{"compound": "hexagonal In₃AuAg₂Ca₃", "space_group": "P6̄2m", "method": "r2SCAN", "remark": "metallic, and in good metals electrons carry most of the heat", "ratio of bulk modulus to shear modulus": 3.19, "v_l [km s⁻¹]": 3.39, "transverse wave speed c_T [km s⁻¹]": 1.59, "Debye sound velocity v_D [km s⁻¹]": 1.79, "Debye temperature [K]": 185, "theoretical minimum κ_L [W m⁻¹ K⁻¹]": 0.44}